Simulation summary

Formula, Space group, Method, "Cell volume (hexagonal axes, 15 atoms) [Å³]"
rhombohedral Cu3Si2, "R-3m, #166", r2SCAN meta-GGA, 182.8